DFT results

[r²SCAN+U+rVV10] Pb3VBr8 [#166]: sizes of spin moments (with spin-orbit coupling, V) = 2.62 μB